Computed values

Within PBEsol+D3, Ga2Na2OSe3 (C2) is found to have a theoretical energy band gap of 1.66 eV.

Within r2SCAN+rVV10, RbInCl2F2 (P4/mmm) is found to have a CBM effective mass of 0.42 m0.

The (101) facet of Ga5Sc4Ca (P4/mmm) (9.9 Å thick layer) was studied in GGA-PBEsol, where its surface energy equals 1.43 J/m2.

Within r2SCAN with HSE06 band edges, a selenium atom occupying a phosphorus lattice site (SeP) in skutterudite iridium triphosphide (under the most favorable growth conditions for the defect) is found to have a formation energy E_f of the defect with charge +1 for a Fermi level at the top of the valence band of 1.23 eV, a formation energy E_f of the defect with charge 0 for a Fermi level at the top of the valence band of 1.32 eV and a formation energy E_f of the defect with charge -1 for a Fermi level at the top of the valence band of 1.51 eV.